Calculated properties

Compound & Symmetry & Functional & Result \\
\hline
Li3 O4 U1 & Pmmm & DFT-PBEsol & volume of the unit cell 90.33 Å³; number of atoms in the cell 8 \\
O6 Rb1 Sc1 Se2 & P6$_3$mc & DFT-PBE & volume of the unit cell (Z = 2) 357.0 Å³; volume per atom 17.85 Å³ \\
Au2 Cu1 Sb1 & P4/mmm & DFT-r2SCAN & unit cell volume 73.37 Å³; number of formula units Z 1; volume per atom 18.34 Å³ \\
Au1 Cs1 Mg1 Te2 & Cmme & SevenNet-0 (machine-learned potential) & unit cell volume (Z = 4) 772.5 Å³ \\
Cr1 Cs3 Mn1 O8 & R3m & r²SCAN+U & unit-cell volume (hexagonal axes, 39 atoms) 772.2 Å³ \\
CsAg3Se2 & C2/m & DFT-r2SCAN & cell volume 635.4 Å³; number of formula units Z 4; volume per atom 26.47 Å³ \\
Al1 Mg2 Na1 S4 & I$\bar{4}$2m & DFT-HSE06 & volume of the unit cell (Z = 2) 364.1 Å³; volume per atom 22.75 Å³ \\
F18 K6 Ti1 V2 & P$\bar{3}$m1 & PBE+U & volume of the unit cell 492.5 Å³; number of atoms in the cell 27; volume per atom 18.24 Å³ \\
Mg2Zn6S6SeTe & Cm & SevenNet-l3i5+D3(BJ) (machine-learned potential) & conventional cell volume 692.5 Å³; number of formula units Z 2 \\
La4 P2 S3 & P$\bar{6}$m2 & DFT-PBE & unit-cell volume 262.6 Å³; number of formula units Z 1 \\
ordered AgAl$_{0.25}$In$_{0.75}$Te$_2$ & C2 & DFT-r2SCAN & volume of the conventional unit cell 1062 Å³; number of atoms in the cell 32 \\
Ga1 Ni1 Te2 & P3m1 & r²SCAN+rVV10 & cell volume V 93.72 Å³; number of formula units Z 1 \\